compound & space group & expt. & functional & electronic dielectric permittivity ε$_{el}$ (r2SCAN meta-GGA) \\
\hline
Pb(BF4)Cl & Pmn21 & - & r2SCAN meta-GGA & 3.07 \\
Ag4 Se2 Te1 & C2/m & - & r2SCAN meta-GGA & 15.34 \\
Ca3 F4 S8 Sb4 Sr1 & P1 & - & r2SCAN meta-GGA & 7.10 \\
Er1 Li1 S2 & R$\bar{3}$m & - & r2SCAN meta-GGA & 5.39 \\
RbNa3Li12Ge4O16 & I4/m & - & r2SCAN meta-GGA & 2.73 \\
strontium disulfide & I4/mcm & - & r2SCAN meta-GGA & 5.00 \\
Ca2Mg(CO3)3 & Cc & - & r2SCAN meta-GGA & 2.61 \\
Ba3 Na1 Nb1 O6 & R$\bar{3}$c & - & r2SCAN meta-GGA & 4.00 \\
hafnium diselenide & P$\bar{3}$m1 & electronic permittivity = 8.05 (in the basal plane, infrared reflectivity) & r2SCAN meta-GGA & 10.64 \\